DFT results

| Crystal | Space group | Case | Theory | Remark | Result | measured |
|---|---|---|---|---|---|---|
| double perovskite MoMgBa2O6 | - | fluorine-on-oxygen substitution | r2SCAN with HSE06 band edges | further charges may be stable | (+/0) level relative to the valence band maximum 2.67 eV; (+/0) level's depth below the conduction band minimum 0.79 eV | - |
| alpha-Mg2V2O7 | P21/c | interstitial H | r2SCAN with HSE06 band edges | - | (+/0) level relative to the valence band maximum 2.85 eV; (+/0) level's depth below the conduction band minimum 1.93 eV | - |
| t-zirconium dioxide | - | vacancy on the oxygen sublattice | DFT-HSE06 | further charges may be stable | (2+/0) level relative to the valence band maximum 4.53 eV; (2+/0) level's depth below the conduction band minimum 1.18 eV | - |
| GeAsSe | Pnna, no. 52 | antimony-on-selenium substitution | r2SCAN+rVV10 with HSE06 band edges | - | (+/0) level relative to the valence band maximum 0.55 eV; (+/0) level's depth below the conduction band minimum 1.71 eV; (0/-) level relative to the valence band maximum 1.34 eV; (0/-) level's depth below the conduction band minimum 0.93 eV | - |
| HgPbP14 | Pnma | Si on P's site, site 4c at 0.09 0.25 0.39 | r2SCAN with HSE06 band edges | further charges may be stable | (0/-) level relative to the valence band maximum 0.82 eV; (0/-) level's depth below the conduction band minimum 1.22 eV | - |
| smithsonite (zinc carbonate) | R-3c, no. 167 | oxygen self-interstitial | r2SCAN with HSE06 band edges | - | (+/0) level relative to the valence band maximum 0.69 eV; (+/0) level's depth below the conduction band minimum 5.13 eV; (0/-) level relative to the valence band maximum 2.64 eV; (0/-) level's depth below the conduction band minimum 3.19 eV; (-/2-) level relative to the valence band maximum 2.84 eV; (-/2-) level's depth below the conduction band minimum 2.99 eV | - |
| bixbyite indium(III) oxide | - | complex of a carbon-on-oxygen substitution and a fluorine-on-oxygen substitution | PBE0 | C_O–F_O(+7) may not be converged; the host may rearrange around C_O–F_O(+5); C_O–F_O(+5) may not be converged | (7+/5+) level relative to the valence band maximum 1.38 eV | - |
| monoclinic double perovskite MoCaSr2O6 | - | vacancy on the oxygen sublattice, Wyckoff position 4e at (0.36, 0.23, 0.05) | DFT-HSE06 | further charges may be stable | (2+/+) level relative to the valence band maximum 3.18 eV; (2+/+) level's depth below the conduction band minimum 0.60 eV | - |
| Bi3GaS6 (bismuth gallium sulfide) | Cmc21, no. 36 | sulfur self-interstitial | r2SCAN+rVV10 with HSE06 band edges | further charges may be stable | (4+/2+) level relative to the valence band maximum 0.76 eV; (4+/2+) level's depth below the conduction band minimum 1.38 eV; (2+/0) level relative to the valence band maximum 1.10 eV; (2+/0) level's depth below the conduction band minimum 1.05 eV; (0/2-) level relative to the valence band maximum 1.55 eV; (0/2-) level's depth below the conduction band minimum 0.59 eV | - |
| spinel MgSc2Se4 | Fd-3m | Li on Mg's site | DFT-HSE06 | further charges may be stable | (+/-) level relative to the valence band maximum 0.10 eV; (+/-) level's depth below the conduction band minimum 1.93 eV | - |
| RbSb2 (rubidium antimonide) | C2/m, no. 12 | germanium-on-antimony substitution, 4i position, fractional coordinates 0.1, 0, 0.61 | r2SCAN+rVV10 with HSE06 band edges | - | (0/-) level relative to the valence band maximum 0.13 eV; (0/-) level's depth below the conduction band minimum 0.75 eV | - |
| MoWSe2S2 | P-6m2, no. 187 | nitrogen-on-selenium substitution | r2SCAN+rVV10 with HSE06 band edges | - | (0/-) level relative to the valence band maximum 0.43 eV; (0/-) level's depth below the conduction band minimum 0.82 eV | - |
| Bi4Ge3O12 (bismuth germanate) | I-43d, no. 220 | lead-on-bismuth substitution | DD-RSH-CAM | - | (+/0) level relative to the valence band maximum 1.69 eV; (+/0) level's depth below the conduction band minimum 4.40 eV; (0/-) level relative to the valence band maximum 1.82 eV; (0/-) level's depth below the conduction band minimum 4.27 eV | - |
| CdZnTe2 (cadmium zinc telluride) | P-4m2, no. 115 | indium-on-cadmium substitution | DD-RSH-CAM | - | (+/-) level relative to the valence band maximum 2.03 eV; (+/-) level's depth below the conduction band minimum 0.22 eV | - |
| CsBF4 (caesium tetrafluoroborate) | Pnma, no. 62 | silicon-on-boron substitution | DFT-HSE06 | - | (+/0) level relative to the valence band maximum 6.97 eV; (+/0) level's depth below the conduction band minimum 3.07 eV; (0/-) level relative to the valence band maximum 7.59 eV; (0/-) level's depth below the conduction band minimum 2.45 eV | - |
| GaAl3N4 (gallium aluminum nitride) | Pm, no. 6 | silicon-on-gallium substitution | DFT-HSE06 | - | (+/0) level relative to the valence band maximum 4.88 eV; (+/0) level's depth below the conduction band minimum 0.05 eV | - |
| CuGa3As2Se2 | P-4m2 | Cu vacancy | DFT-HSE06 | - | (0/-) level relative to the valence band maximum 0.05 eV; (0/-) level's depth below the conduction band minimum 0.92 eV | - |
| monoclinic hafnia | - | lanthanum-on-hafnium substitution | DFT-r2SCAN | - | (0/-) level relative to the valence band maximum 0.15 eV | - |
| MgSe2O5 (magnesium diselenite) | Pbcn, no. 60 | chlorine-on-oxygen substitution, Wyck. 4c, x/a = 0, y/b = 0.43, z/c = 0.25 | DFT-HSE06 | further charges may be stable | (+/0) level relative to the valence band maximum 2.52 eV; (+/0) level's depth below the conduction band minimum 1.87 eV; (0/-) level relative to the valence band maximum 2.60 eV; (0/-) level's depth below the conduction band minimum 1.79 eV | - |
| In3AlSb4 (indium aluminum antimonide) | P-43m, no. 215 | tin-on-indium substitution | r2SCAN+rVV10 with HSE06 band edges | - | (+/0) level relative to the valence band maximum 0.83 eV; (+/0) level's depth below the conduction band minimum 0.00 eV | - |
| wurtzite gallium nitride | P63mc, no. 186 | beryllium-on-gallium substitution | DD-RSH-CAM | - | (0/-) level relative to the valence band maximum 1.09 eV; (0/-) level's depth below the conduction band minimum 2.54 eV | GaN (P63mc): defect level above the valence band = 127 meV (for Be, acceptor, Be-implanted and annealed, variable temperature Hall), defect level above the valence band = 150 meV, or 0.15 eV (for Be, acceptor activation energy) |
| h-boron nitride | - | ruthenium-on-boron substitution | DFT-HSE06 | further charges may be stable | (+/0) level relative to the valence band maximum 1.84 eV; (+/0) level's depth below the conduction band minimum 3.68 eV; (0/-) level relative to the valence band maximum 3.21 eV; (0/-) level's depth below the conduction band minimum 2.31 eV; (-/2-) level relative to the valence band maximum 5.30 eV | - |
| ZrMo2O8 (zirconium molybdate) | C2/m, no. 12 | chlorine-on-oxygen substitution, 4i position, fractional coordinates 0.39, 0, 0.63 | r2SCAN+rVV10 with HSE06 band edges | - | (+/0) level relative to the valence band maximum 3.38 eV; (+/0) level's depth below the conduction band minimum 0.91 eV | - |
| HfZrO4 (HZO) | Pc, no. 7 | complex of a strontium-on-hafnium substitution and an yttrium-on-hafnium substitution, ordered mixed crystal | DFT-r2SCAN | the host may rearrange around Sr_Hf–Y_Hf(+2); the host may rearrange around Sr_Hf–Y_Hf(+1) | (2+/+) level relative to the valence band maximum -0.18 eV | - |